Simulation summary

ScHfIn6 [P4/mmm, No. 123] by r²SCAN => volume-specific absorption cross-section σ_abs/V of a small sphere in H₂O (400–700 nm) 14 μm²/μm³, volume-specific absorption cross-section σ_abs/V of a small sphere in H₂O (700–1350 nm) 4.5 μm²/μm³
Hg3CdS4 [I-42m, No. 121], V_S center by DD-RSH-CAM (remark: further charges may be stable) => (+2/+1) double donor level above the valence band 0.98 eV, (+2/+1) double donor level below the conduction band 0.01 eV, (+1/0) donor level above the valence band 0.99 eV, (+1/0) donor level below the conduction band 0.00 eV
C6H14MgN8O14 [P-1, No. 2] by HSE => calculated direct band gap 3.46 eV, calculated fundamental gap including spin–orbit effects 3.38 eV
Sr3Ta6Si4O26 [P-62m, No. 189], La_Sr center, at the chemical potential limit most favorable to the defect by r2SCAN with HSE06 band edges (remark: further charges may be stable) => defect formation energy with E_F halfway between the VBM and CBM -1.56 eV
dititanium trisulfate (Ti2(SO4)3) [P-1, No. 2] by r2SCAN+U => stiffness matrix element C11 60.7 GPa, stiffness matrix element C12 15.7 GPa, stiffness matrix element C13 32.3 GPa, stiffness matrix element C22 82.9 GPa, stiffness matrix element C23 38.1 GPa, stiffness matrix element C33 68.6 GPa
Fe3IrCd [P2/m] by r²SCAN => maximum local moment m_max 3.03 μB, magnetisation μ_0M 1.51 T, magnitude of the spin polarization at the Fermi level 37 %, energetic preference for ferromagnetism over the lowest-lying alternative ordering 49 meV per magnetic atom
NbPdSi [Pnma, No. 62] by r²SCAN => superconducting gap Δ 0.33 meV, relative spread of the superconducting gap 31 %, London penetration length 87 nm, SC coherence length (ξ) 120 nm, renormalized Sommerfeld coefficient γ_0(1 + λ_ep) 6.2 mJ/(K² mol of formula units), DOS at E_F summed over both spin channels 0.57 per eV per atom
orthorhombic Nb5B6(010)/PbFCl-type LaSF(001) stack by r2SCAN+rVV10 (remark: this method failed a lab check: work of separation) => ideal work of separation (W_sep) 2.01 J m-2
FrMnP [P4/nmm, No. 129] by r2SCAN+rVV10 => electron DOS effective mass 0.34 mₑ, conduction-band effective DOS at 300 K 5.1e+18 cm⁻³, CB1–CB2 separation within the CBM spin channel 0.05 eV, effective hole mass 0.81 mₑ, effective hole mass for density of states calculations 2.6 mₑ, effective DOS N_v (T = 300 K) 1e+20 cm⁻³
Sc2ZnGe2 [P4/mbm], (310) surface by r²SCAN => surface energy σ 1.22 J m-2
CdSe [R3m], on the lattice of CdS by DD-RSH-CAM => calculated E_gap 2.27 eV [experimental value: unstrained CdSe (phase not stated): band gap = 1.8 eV (bulk value)]
amorphous HfAl2O5, Zr on Hf's site by HSE (remark: this method missed its lab check; a learned potential made the glass; only 3 of 6 sites gave a value) => 1σ site-to-site variation in the vertical trap level above E_V, charge state change +1 to 0 0.33 eV
RbSnF5 [C2/c, No. 15] by r²SCAN => mean Bader atomic volume of rubidium 26.7 Å³, mean Bader atomic volume of tin 9.5 Å³, mean Bader atomic volume of fluorine 17.4 Å³
HfPt2Au [I4/mmm, No. 139], (001) in-plane biaxial strain of -1% by GGA-PBEsol => frequency of the lowest Γ-point optical mode (negative values denote imaginary frequencies) 112.1 cm-1
carborundum (SiC) [P6_3mc, No. 186], H_i center by r2SCAN with HSE06 band edges => (+1/-1) transition level above the valence band 1.86 eV, (+1/-1) transition level below the conduction band 1.01 eV
Sc3Pd4Ga [P4/mmm, No. 123] by r²SCAN => calculated E_gap 0.00 eV
inverse spinel cobalt gallate [Imma, No. 74] by r2SCAN+U => mean onsite force constant of the cobalt atoms 228 N/m, mean onsite force constant of the gallium atoms 291 N/m, mean onsite force constant of the oxygen atoms 228 N/m
LaAuOTe [P4/nmm] by r²SCAN => volume per atom 22.1 Å³/atom
VPtAl [F-43m, No. 216], lattice parameters set to TaPtAl values by HSE12 => calculated E_gap 1.42 eV
Sr2Pt3Zn5 [Ibam] by r²SCAN => unscreened free-electron (Drude) plasma energy 3.41 eV, minimum Drude plasma frequency over polarization directions 3.16 eV, lowest plasmon energy 11.32 eV, localised surface plasmon Q factor (−ε_1/ε_2) for 633 nm light 0.58, solar absorptance of an opaque sample 35 %, daylight transmission at 10 nm thickness 31 %
Ca2Ni4GaSi3 [P-4m2, No. 115] by r²SCAN => main component V_zz of the EFG tensor at Ca 1.07 ×10²¹ V/m², η_Q(Ca) 0.16, absolute value of the nuclear quadrupole coupling constant of calcium 1.06 MHz, highest Ca NQR frequency 0.226 MHz, main component V_zz of the EFG tensor at Ga -3.43 ×10²¹ V/m², η_Q(Ga) 0.00
CdBeTe2 [Cm, No. 8] by r2SCAN+rVV10 => per-atom electron population of the occupied Cd(4d) states 10, occupied Cd 4d band centre relative to the VBM -8.60 eV, per-atom electron population of the occupied Te(5s) states 1.6, occupied Te 5s band centre relative to the VBM -11.22 eV, per-atom electron population of the occupied Te(5p) states 4.6, occupied Te 5p band centre relative to the VBM -2.57 eV
calcium magnesium dioxide (CaMgO2) [Pnma, No. 62] by r²SCAN => calculated E_gap 4.07 eV
double perovskite La2MgSnO6, at T = 300 K by r²SCAN => median MFP of heat-carrying phonons 78 nm, median velocity of the phonons responsible for heat conduction 3.2 km s⁻¹, κ-weighted median phonon relaxation time 17 ps